First-principles data

FeMnCr6 (No. 123)
functional: DFT-r2SCAN
mean Bader charge (Cr): 0.12 e
mean Bader charge (Mn): -0.11 e
mean Bader charge (Fe): -0.61 e

(010)-oriented Ag2Mg10Y surface (No. 69), outermost layer 2 Ag, subsurface 2 Mg
functional: DFT-r2SCAN
work function: 3.72 eV

WLu6O12 (No. 148)
functional: DFT-r2SCAN
energy above hull: 0.0 meV/atom
cohesive energy: 7.18 eV/atom
density: 9.76 g/cm³
formation energy with spin-orbit coupling: -3.589 eV/atom

(100)-oriented Ta2C surface (No. 58), outermost layer 2 Ta, subsurface C and, on the other side, outermost layer C, subsurface 2 Ta
functional: DFT-r2SCAN
mean surface energy: 3.81 J/m²
mean tensile surface stress averaged over directions: 2.0 N/m